| crystal | functional | remark | result |
|---|---|---|---|
| P21/c HfO2(10-1) on P41212 SiO2(100) | r2SCAN+rVV10 with HSE06 band edges | - | VBM of HfO2 relative to SiO2 0.198 eV; CBM of HfO2 relative to SiO2 -1.69 eV |
| film of cubic perovskite KMgH3(110) on α-GaF3(10-14) | r2SCAN+rVV10 with HSE06 band edges | - | VBM of KMgH3 relative to GaF3 5.10 eV; CBM of KMgH3 relative to GaF3 0.95 eV |
| I-42d CuGaSe2(110) on F-43m CuBr(110) | r2SCAN+rVV10 with HSE06 band edges | this method missed its lab check | VBM of CuGaSe2 relative to CuBr 0.26 eV; CBM of CuGaSe2 relative to CuBr -0.56 eV |
| film of vacancy-ordered double perovskite Cs2ZrCl6(110) on cubic ZnTe(110) | r2SCAN+rVV10 with HSE06 band edges | - | VBM of Cs2ZrCl6 relative to ZnTe -2.81 eV; CBM of Cs2ZrCl6 relative to ZnTe 0.08 eV |
| film of tetragonal CdZnTe2(100) [zincblende (110)] on monoclinic LuNbO4(110) | r2SCAN+rVV10 with HSE06 band edges | - | VBM of CdZnTe2 relative to LuNbO4 2.25 eV; CBM of CdZnTe2 relative to LuNbO4 -1.43 eV |
| film of rhombohedral YOF(0001) on rhombohedral MoS2(0001) | r2SCAN+rVV10 with HSE06 band edges | - | VBM of YOF relative to MoS2 -1.98 eV; CBM of YOF relative to MoS2 3.27 eV |
| film of cubic Ge(111) on trigonal Pr2O3(0001) | r2SCAN+rVV10 with HSE06 band edges | 4f levels left out | VBM of Ge relative to Pr2O3 1.87 eV; CBM of Ge relative to Pr2O3 -2.65 eV |
| film of 4H-CdBr2(0001) [4H polytype] on tetragonal Pr2O2Te(101) | r2SCAN+rVV10 with HSE06 band edges | 4f levels left out | VBM of CdBr2 relative to Pr2O2Te -3.96 eV; CBM of CdBr2 relative to Pr2O2Te -2.32 eV |
| film of grossite CaAl4O7(100) on TiO2(101) (P42/mnm) | r2SCAN+rVV10 with HSE06 band edges | - | VBM of CaAl4O7 relative to TiO2 -0.513 eV; CBM of CaAl4O7 relative to TiO2 1.99 eV |
| film of orthorhombic Ag3PSe4(010) on orthorhombic BaZnOS(011) | r2SCAN+rVV10 with HSE06 band edges | - | VBM of Ag3PSe4 relative to BaZnOS 0.396 eV; CBM of Ag3PSe4 relative to BaZnOS -1.65 eV |
| film of orthorhombic Ag2O3(010) on tetragonal XeIF7(001) | r2SCAN+rVV10 with HSE06 band edges | - | VBM of Ag2O3 relative to XeIF7 3.03 eV; CBM of Ag2O3 relative to XeIF7 0.04 eV |
| film of tetragonal AlInP2(100) [zincblende (110)] on tetragonal CdSnP2(110) | HSE06 | not checked against measurements | VBM of AlInP2 relative to CdSnP2 -0.33 eV; CBM of AlInP2 relative to CdSnP2 0.65 eV |
| film of cubic InP(110) on monoclinic HfS3(001) | r2SCAN+rVV10 with HSE06 band edges | - | VBM of InP relative to HfS3 1.12 eV; CBM of InP relative to HfS3 0.57 eV |
| film of cubic BP(110) on monoclinic Ta2O5(110) | r2SCAN+rVV10 with HSE06 band edges | - | VBM of BP relative to Ta2O5 2.84 eV; CBM of BP relative to Ta2O5 0.107 eV |
| film of B1 KF(100) on rhombohedral Bi2Te3(0001) | r2SCAN+rVV10 with HSE06 band edges | - | VBM of KF relative to Bi2Te3 -2.71 eV; CBM of KF relative to Bi2Te3 5.43 eV |
| Pc Ag2ZnSiO4(010) on I4/mmm SrO2(001) | r2SCAN+rVV10 with HSE06 band edges | - | VBM of Ag2ZnSiO4 relative to SrO2 0.227 eV; CBM of Ag2ZnSiO4 relative to SrO2 -2.30 eV |